Compound, Space group, System, Theory, Result, experimental value
CaHg5In2, I4/mmm, -, "r2SCAN, with independent particles", extinction coefficient k of the film at 365 nm 3.26; index of refraction of the film at 365 nm 0.80, -
MnNi2, C2/m, +1.5% uniaxial strain along [010], PBEsol+DMFT, maximum long-time d-shell magnetic moment in the paramagnetic phase 3.310 Bohr magnetons; largest unscreened (instantaneous) d-shell local moment 3.524 Bohr magnetons, -
AlAs2Ti6, P-62m, -, DFT-r2SCAN, wavelength of the dip in reflectivity 550 nm; R at the reflectance dip 41 %, -
C17H15N3O4S, P-1, self-trapped hole, r2SCAN+rVV10, trapping energy E_trap 0.16 eV; E_t − E_v 0.41 eV; strain energy of the distorted lattice 0.25 eV, -
Pd2PtSn, P4/mmm, -3% biaxial strain in the (001) plane, MACE-MPA-0 (machine-learned potential), softest optical mode frequency at q = 0 (negative if unstable) 90.30 cm-1, -
RbSrPuCl6, P-31c, -, r2SCAN+U, net magnetic moment μ 0.56 μB per atom, -
CdS2Se2Zn3, Pmm2, -, Stillinger-Weber (force field), softest optical mode frequency at q = 0 (negative if unstable) 63.39 cm-1, -
AuNi2Sn4, R-3m, "point defect Pd_Au, 1 in 4", DFT-HSE06, DOS within ~0.4 eV of E_F 0.286 states/eV per atom, -
AsBe2P3Si2, C2, -, DFT-HSE06, computed electronic band gap 1.66 eV, -
Al2NZr3, P4132, (110) surface, DFT-r2SCAN, vacuum work function 3.82 eV, -
TiFeCoNi, Pmmm, -, DFT-r2SCAN, intraband plasma frequency 4.18 eV; RMS Fermi velocity 3.91 ×10⁵ m/s; bulk resistivity × electron mean free path 12.3 ×10⁻¹⁶ Ω m²; lowest plasma frequency ω_p 4.00 eV; max. plasma freq. 4.35 eV; figure of merit ρλ along the optimal transport axis 11.1 ×10⁻¹⁶ Ω m², -
CuAu-ordered AlAs2In, -, point defect Vac_In, r2SCAN+rVV10 with HSE06 band edges, PL band width W(300 K) for electron capture by the -1 state 0.27 eV, -
CdMgSe3Zn, R3m, -, PET-OMAD-S (machine-learned potential), bulk modulus B_0 52 GPa, -
CaCoN3, C2/m, "(001) surface, N-terminated, with N beneath", DFT-r2SCAN, μ_loc (topmost Co atoms) 1.18 Bohr magnetons, -
AgCo7, Fm-3m, -, r2SCAN+rVV10, enthalpy of formation 0.21 eV/atom, -
CuLaSi2, R-3m, -, PET-OMAD-S (machine-learned potential), elastic stiffness c44 55.89 GPa; Poisson's ratio (Voigt–Reuss–Hill average) 0.367; longitudinal sound speed in the polycrystalline material 4.661 km/s; v_t (polycrystal) 2.133 km/s; θ_D^el 271.3 K, -
B12LaY, P4/mmm, -, DFT-r2SCAN, wavelength of the dip in reflectivity 650 nm; R at the reflectance dip 5 %, -
O6SbY3, R-3, -, DFT-PBEsol, computed min. direct gap 2.197 eV, -
AlFrH4, I41/amd, -, DFT-r2SCAN, enthalpy of formation -0.27 eV/atom, -
Sc2ZrRh3, P4/mmm, -, DFT-r2SCAN, R(450 nm) 32 %; R(550 nm) 42 %; R(633 nm) 52 %; R(650 nm) 53 %, -
MoRh6Sn, P4/mmm, -2% biaxial strain in the (001) plane, DFT-r2SCAN, DOS within ~0.2 eV of E_F 0.574 states/eV per atom; elastic strain energy 16.02 meV per atom; average in-plane stress (tensile positive) -8.987 GPa, -
Mo5TeO16, Pma2, -, DFT-HSE06, computed electronic band gap 0.61 eV, -
Ag2Ga2Sn, C2/m, -, DFT-r2SCAN, R(450 nm) 74 %; R(550 nm) 74 %; R(633 nm) 73 %; R(650 nm) 73 %, -
BaCuTe3Y, Cmcm, point defect Mg_Cu, r2SCAN+rVV10 with HSE06 band edges, (0/+) level relative to the valence band maximum 1.13 eV; (0/+) level's depth below the conduction band minimum 0.03 eV, -
MgNb2O4, Pnnm, temperature: 300, "Boltzmann equation in PET-MAD, on a structure that the potential relaxed and DFT didn't", "mean phonon thermal conductivity κ_ph at 300 K from the Peierls-Boltzmann equation with a learned interatomic potential 27.58 W/(m·K); lattice thermal conductivity (LTC) along the highest-LTC direction, MLFF-based BTE, 300 K 41.90 W/(m·K); min. principal κ_L (300 K, BTE, MLIP) 9.00 W/(m·K); max-to-min anisotropy ratio of the phonon thermal conductivity at 300 K from BTE calculations with a machine-learned force field 4.66; average lattice thermal conductivity without isotope scattering at 300 K from the Boltzmann transport equation with a machine-learned interatomic potential 28.02 W/(m·K); average phonon linewidth as a percentage of frequency at 300 K from a BTE calculation with a machine learning potential (MLP) 0.63 %", -
Al2PAs, Pca21, "(100) surface, 13.6 Å film", sX-LDA, VBM depth below vacuum 5.92 eV, -
CuLaNO, P4/nmm, -, DFT-r2SCAN, Fermi-level DOS projected onto La 5d orbitals (per eV per La atom) 0.056; Fermi-level DOS projected onto La 4f orbitals (per eV per La atom) 0.013; Fermi-level DOS projected onto Cu 3d orbitals (per eV per Cu atom) 0.15; Fermi-level DOS projected onto O 2p orbitals (per eV per O atom) 0.009; Fermi-level DOS projected onto N 2p orbitals (per eV per N atom) 0.22, -
monoclinic germanium arsenide, C2/m, -, r2SCAN+rVV10, volumetric mass density 5.19 g/cm³; signed distance to the hull of all other phases (positive above) -12 meV per atom; E_coh 3.62 eV/atom, "density = 5.37 g/cm³ (SiAs type, directly measured density)"
B5NaO9Pb, P21/c, point defect Tl_Pb, r2SCAN with HSE06 band edges, no-phonon line energy for electron trapping by the defect in charge state 0 4.00 eV; Franck–Condon shift for electron capture at charge 0 1.22 eV; mean phonon energy ħω for electron capture at q = 0 81 meV; emission peak energy for radiative electron capture in charge state 0 2.78 eV; PL band width W(300 K) for electron capture by the 0 state 0.77 eV, -
CaMg2Ga2N4, Cm, -, DFT-r2SCAN, one-dimensional r.m.s. amplitude of vibration of calcium atoms at 0 K 0.051 Å; one-dimensional r.m.s. amplitude of vibration of magnesium atoms at 0 K 0.049 Å; one-dimensional r.m.s. amplitude of vibration of gallium atoms at 0 K 0.036 Å; one-dimensional r.m.s. amplitude of vibration of nitrogen atoms at 0 K 0.054 Å, -
GeInPd5, P4/mmm, -, DFT-r2SCAN, DOS at the Fermi level 0.28 per eV per atom, -
AlIrLiNb, F-43m, -, DFT-PBEsol, G_H 99.12 GPa; Young's modulus (Voigt–Reuss–Hill average) 251.3 GPa; elastic stiffness c11 263.6 GPa; elastic stiffness c12 138.9 GPa; elastic stiffness c44 135.3 GPa; Poisson's ratio (Voigt–Reuss–Hill average) 0.268, -